Simulation summary

Compound & Space group & Method & Remark & Top optical phonon [cm-1] \\
\hline
SrCd₄ & I4/mmm & PBEsol & without LO-TO splitting & 153 \\